{"compound": "HfZrW2N4", "space_group": "I-4m2, #119", "method": "r²SCAN", "unit cell volume [Å³]": 174.7, "number of formula units Z": 2, "volume per atom [Å³]": 10.92}
{"compound": "Cd4SSe2Te", "space_group": "R3m, #160", "method": "PBEsol", "unit cell volume (hexagonal axes) [Å³]": 545.7, "number of formula units Z": 3, "volume per atom [Å³]": 22.74}
{"compound": "CaYPt2", "space_group": "P4/mmm, #123", "method": "OFR2", "unit-cell volume [Å³]": 82.80, "number of atoms in the cell": 4}
{"compound": "Ta3Nb3Rh2", "space_group": "Pmm2", "method": "r²SCAN", "unit-cell volume [Å³]": 136.1, "number of formula units Z": 1}
{"compound": "AgNi2Pd2Sn", "space_group": "Imm2, #44", "method": "GAM", "cell volume (12 atoms) [Å³]": 191.8, "volume per atom [Å³]": 15.98}
{"compound": "TiCr3N4", "space_group": "Pm-3m, #221", "method": "AM05", "unit-cell volume [Å³]": 69.75, "number of atoms in the cell": 8}
{"compound": "HfAu", "space_group": "Pm-3m, #221", "method": "AM05", "volume of the conventional unit cell (2 atoms) [Å³]": 37.68}
{"compound": "ZnTe", "space_group": "Cmcm, #63", "method": "r2SCAN+rVV10", "unit cell volume (8 atoms) [Å³]": 194.3, "volume per atom [Å³]": 24.29}
{"compound": "Y5Ga2O2", "space_group": "Imma, #74", "method": "r²SCAN", "unit cell volume [Å³]": 794.9, "number of atoms in the cell": 36}
{"compound": "HfZr5N6", "space_group": "P-6m2, #187", "method": "PET-OMat-S (machine-learned potential)", "unit cell volume (Z = 1) [Å³]": 145.0}
{"compound": "PdInSb4", "space_group": "P4/mmm, #123", "method": "SevenNet-l3i5 (machine-learned potential)", "remark": "doubtful: it relaxed to a cell whose proportions differ from the given one's by over 8%", "volume of the conventional unit cell [Å³]": 183.3, "number of formula units Z": 1}
{"compound": "Ca3Zn3Cd", "space_group": "Imm2, #44", "method": "PBEsol", "unit-cell volume [Å³]": 342.1, "number of atoms in the cell": 14}
{"compound": "MnZnSb", "space_group": "P21/m", "method": "r²SCAN", "conventional cell volume (Z = 2) [Å³]": 113.5}
{"compound": "ScY2Al3N6", "space_group": "P3m1, #156", "method": "MACE-MPA-0 (machine-learned potential)", "cell volume [Å³]": 165.9, "number of formula units Z": 1}
{"compound": "Ag4SnBi", "space_group": "F-43m, #216", "method": "r²SCAN", "cell volume V [Å³]": 506.6, "number of formula units Z": 4}
{"compound": "Na2GeSe3", "space_group": "P21/c, #14", "method": "r2SCAN+rVV10", "unit cell volume (Z = 4) [Å³]": 621.4, "volume per atom [Å³]": 25.89}
{"compound": "Mn2FeRh3", "space_group": "P-3m1, #164", "method": "r²SCAN", "volume of the unit cell [Å³]": 82.62, "number of formula units Z": 1}
{"compound": "ScFeGeTe", "space_group": "P3m1, #156", "method": "r²SCAN", "volume of the conventional unit cell (4 atoms) [Å³]": 91.80}
{"compound": "Mo4Se7S", "space_group": "R3m, #160", "method": "r2SCAN+D3(BJ)", "volume of the unit cell (hexagonal axes) [Å³]": 725.1, "number of formula units Z": 3}
{"compound": "W2CuRuIr2Rh2", "space_group": "C222", "method": "HSE06", "unit cell volume (Z = 2) [Å³]": 221.9, "volume per atom [Å³]": 13.87}
{"compound": "ordered In0.75Ga0.25N", "space_group": "P63mc, #186", "method": "MACE-MPA-0+D3(BJ) (machine-learned potential)", "unit-cell volume (16 atoms) [Å³]": 233.0}
{"compound": "Li2CdGeS3Se", "space_group": "Cm, #8", "method": "r²SCAN", "unit cell volume (Z = 2) [Å³]": 351.1}
{"compound": "CuCdSi3As5", "space_group": "P1, #1", "method": "r2SCAN+rVV10", "unit-cell volume (30 atoms) [Å³]": 650.4, "volume per atom [Å³]": 21.68}
{"compound": "Mg5Cr7O16", "space_group": "Cmm2, #35", "method": "r²SCAN", "conventional cell volume (Z = 4) [Å³]": 1157}